Computed values

AuSbO4 (P21/m)
functional: r²SCAN
cell volume: 152.2 Å³
number of formula units Z: 2

Gd2O3 (Ia-3)
functional: vdW-DF3-opt2
cell volume (80 atoms): 1255 Å³

BaSr3Pd (Pm-3m)
functional: SCAN+rVV10
cell volume (Z = 1): 227.8 Å³

Tl2SnS3 (C2/m)
functional: optB88-vdW
cell volume: 672.5 Å³
number of atoms in the cell: 24
volume per atom: 28.02 Å³

BaCo₂GeO₆ (C2/m)
functional: r2SCAN+U
cell volume (Z = 6): 762.6 Å³

Ba2PtPd (P21/m)
functional: MACE-MPA-0 (machine-learned potential)
cell volume: 250.8 Å³
number of formula units Z: 2

TaSiC₂ (P6₃mc)
functional: r²SCAN
cell volume (8 atoms): 98.48 Å³

InB₅P₆ (Cm)
functional: r²SCAN
cell volume: 330.0 Å³
number of atoms in the cell: 24

Hf₄ZrSe₉Te (P3m1)
functional: PBE+D3(BJ)
cell volume: 369.7 Å³
number of formula units Z: 1

V₂AlN (P6₃/mmc)
functional: r²SCAN
cell volume (8 atoms): 91.82 Å³

Ra₂Cu₂VF₁₂ (P1̄)
functional: r2SCAN+U
cell volume: 239.5 Å³
number of formula units Z: 1

Ta3AlC2 (P63/mmc)
functional: GGA-PBEsol
cell volume: 156.4 Å³
number of formula units Z: 2
volume per atom: 13.03 Å³